- hexagonal Ti4C3Sb (space group P63/mmc): DFT (r2SCAN) modulus of elasticity in shear 119 GPa, Young modulus 294 GPa, Poisson's ratio 0.24, volumetric mass density 5.83 g/cm3, modulus of hydrostatic compression 187 GPa, elastic anisotropy (universal index) 0.01
- hexagonal AlHfPd2 (space group P63/mmc): DFT (r2SCAN) modulus of elasticity in shear 58.4 GPa, Young modulus 157 GPa, Poisson's ratio 0.34, volumetric mass density 10.3 g/cm3, modulus of hydrostatic compression 166 GPa, elastic anisotropy (universal index) 0.15
- monoclinic Ru3Zr2Si4 (space group C2/c): DFT (r2SCAN) modulus of elasticity in shear 110 GPa, Young modulus 281 GPa
- LiNbO3-type InFeO3: DFT (r2SCAN) modulus of elasticity in shear 74 GPa, Young modulus 194 GPa
- trigonal NbTiInO6 (space group P-31c): DFT (r2SCAN) modulus of elasticity in shear 85.6 GPa, Young modulus 222 GPa, Poisson's ratio 0.30, volumetric mass density 5.58 g/cm3, modulus of hydrostatic compression 176 GPa, elastic anisotropy (universal index) 0.24
- tetragonal Pd2MgLi3H12 (space group P-4m2): DFT (r2SCAN) modulus of elasticity in shear 29 GPa, Young modulus 71 GPa
- CoNb2S4 (space group Pnnm): DFT (r2SCAN) modulus of elasticity in shear 71.5 GPa, Young modulus 174 GPa, Poisson's ratio 0.21, volumetric mass density 5.30 g/cm3, modulus of hydrostatic compression 99.2 GPa, elastic anisotropy (universal index) 0.10
- hexagonal InV2TaC2 (space group P63/mmc): DFT (r2SCAN) modulus of elasticity in shear 126 GPa, Young modulus 307 GPa, Poisson's ratio 0.22, volumetric mass density 9.19 g/cm3, modulus of hydrostatic compression 181 GPa, elastic anisotropy (universal index) 0.07
- La5Al5Sn (space group P-6m2): DFT (r2SCAN) modulus of elasticity in shear 32.5 GPa, Young modulus 82.1 GPa, Poisson's ratio 0.26, volumetric mass density 5.41 g/cm3, modulus of hydrostatic compression 58.0 GPa, elastic anisotropy (universal index) 0.20
- triclinic AuSm3O6 (space group P-1): DFT (r2SCAN) modulus of elasticity in shear 59.8 GPa, Young modulus 157 GPa, Poisson's ratio 0.32, volumetric mass density 8.55 g/cm3, modulus of hydrostatic compression 136 GPa, elastic anisotropy (universal index) 0.87
- monoclinic Nb6C5 (space group C2/m): DFT (r2SCAN) modulus of elasticity in shear 169 GPa, Young modulus 412 GPa, Poisson's ratio 0.22, volumetric mass density 7.63 g/cm3, modulus of hydrostatic compression 248 GPa, elastic anisotropy (universal index) 0.12
- triclinic C12H10CoN8 (space group P-1): r2SCAN+rVV10 modulus of elasticity in shear 7.7 GPa, Young modulus 19.9 GPa, Poisson's ratio 0.29, volumetric mass density 1.75 g/cm3, modulus of hydrostatic compression 14.6 GPa, elastic anisotropy (universal index) 3.2
- ErFeO3 orthoferrite: r2SCAN+U modulus of elasticity in shear 93.0 GPa, Young modulus 242 GPa, Poisson's ratio 0.30, volumetric mass density 8.14 g/cm3, modulus of hydrostatic compression 198 GPa, elastic anisotropy (universal index) 0.14; vs observed: density 8.069 g/cm³ (single crystal, X-ray density, X-ray diffraction)
- SrPdO3 (space group P63mc): DFT (r2SCAN) modulus of elasticity in shear 19.9 GPa, Young modulus 54.6 GPa, Poisson's ratio 0.37, volumetric mass density 5.77 g/cm3, modulus of hydrostatic compression 69.1 GPa, elastic anisotropy (universal index) 29
- monoclinic Zr5InS8 (space group C2/m): DFT (r2SCAN) modulus of elasticity in shear 29.8 GPa, Young modulus 76.1 GPa, Poisson's ratio 0.28, volumetric mass density 4.44 g/cm3, modulus of hydrostatic compression 55.3 GPa, elastic anisotropy (universal index) 0.61
- monoclinic VTl2O4 (space group P21/m): r2SCAN+U modulus of elasticity in shear 16 GPa, Young modulus 45 GPa
- Ni2Rh4IrPt (space group P4/mmm): DFT (r2SCAN) modulus of elasticity in shear 127 GPa, Young modulus 325 GPa, Poisson's ratio 0.29, volumetric mass density 14.3 g/cm3, modulus of hydrostatic compression 253 GPa, elastic anisotropy (universal index) 0.50
- RhPd4Al5 (space group P4/mmm): DFT (r2SCAN) modulus of elasticity in shear 57.4 GPa, Young modulus 155 GPa, Poisson's ratio 0.36, volumetric mass density 7.87 g/cm3, modulus of hydrostatic compression 179 GPa, elastic anisotropy (universal index) 2.5
- β-TiBr3 (space group P63/mcm): r2SCAN+U+rVV10 modulus of elasticity in shear 9.1 GPa, Young modulus 22.5 GPa, Poisson's ratio 0.24, volumetric mass density 4.12 g/cm3, modulus of hydrostatic compression 13.4 GPa, elastic anisotropy (universal index) 2.2; vs observed: TiBr3 (phase not stated): density 4.24 g/cm³ (293 K, pycnometry)
- monoclinic Al2ZnY2 (space group C2/m): DFT (r2SCAN) modulus of elasticity in shear 52.1 GPa, Young modulus 126 GPa, Poisson's ratio 0.21, volumetric mass density 4.43 g/cm3, modulus of hydrostatic compression 72.2 GPa, elastic anisotropy (universal index) 0.15
- monoclinic InFe2O4 (space group C2/m): r2SCAN+U modulus of elasticity in shear 56.0 GPa, Young modulus 152 GPa, Poisson's ratio 0.35, volumetric mass density 5.72 g/cm3, modulus of hydrostatic compression 171 GPa, elastic anisotropy (universal index) 0.21
- orthorhombic LaSr3B24 (space group Cmmm): DFT (r2SCAN) modulus of elasticity in shear 125 GPa, Young modulus 299 GPa, Poisson's ratio 0.19, volumetric mass density 3.77 g/cm3, modulus of hydrostatic compression 161 GPa, elastic anisotropy (universal index) 1.2
- tetragonal GaZnMg2Sr (space group I4mm): DFT (r2SCAN) modulus of elasticity in shear 15.8 GPa, Young modulus 42.1 GPa, Poisson's ratio 0.33, volumetric mass density 3.74 g/cm3, modulus of hydrostatic compression 42.0 GPa, elastic anisotropy (universal index) 4.0
- rhombohedral Ga2In2ZnAs4Te (space group R3m): r2SCAN+rVV10 modulus of elasticity in shear 32 GPa, Young modulus 82 GPa
- beta-Ti2Se: DFT (r2SCAN) modulus of elasticity in shear 75.4 GPa, Young modulus 191 GPa, Poisson's ratio 0.27, volumetric mass density 5.96 g/cm3, modulus of hydrostatic compression 136 GPa, elastic anisotropy (universal index) 0.17
- orthorhombic ReY3B7 (space group Cmcm): DFT (r2SCAN) modulus of elasticity in shear 147 GPa, Young modulus 345 GPa, Poisson's ratio 0.17, volumetric mass density 6.70 g/cm3, modulus of hydrostatic compression 174 GPa, elastic anisotropy (universal index) 0.08
- cubic Ta4Hf3ScBa8O24 (space group Pm-3m): DFT (r2SCAN) modulus of elasticity in shear 99 GPa, Young modulus 250 GPa
- Ca6Al7O16 (space group I-43d): DFT (r2SCAN) modulus of elasticity in shear 53.6 GPa, Young modulus 137 GPa, Poisson's ratio 0.28, volumetric mass density 2.64 g/cm3, modulus of hydrostatic compression 105 GPa, elastic anisotropy (universal index) 0.00
- monoclinic MoSmO4Cl (space group C2/m): r2SCAN+rVV10 modulus of elasticity in shear 16 GPa, Young modulus 46 GPa
- hexagonal Co3YB2 (space group P6/mmm): DFT (r2SCAN) modulus of elasticity in shear 139 GPa, Young modulus 341 GPa
- tetragonal ZnNi2V (space group P4/mmm): DFT (r2SCAN) modulus of elasticity in shear 87.7 GPa, Young modulus 229 GPa, Poisson's ratio 0.30, volumetric mass density 8.38 g/cm3, modulus of hydrostatic compression 195 GPa, elastic anisotropy (universal index) 1.2
- cubic Sn13Rh4Pr3 (space group Pm-3n): DFT (r2SCAN) modulus of elasticity in shear 50.2 GPa, Young modulus 127 GPa, Poisson's ratio 0.27, volumetric mass density 8.46 g/cm3, modulus of hydrostatic compression 91.6 GPa, elastic anisotropy (universal index) 0.05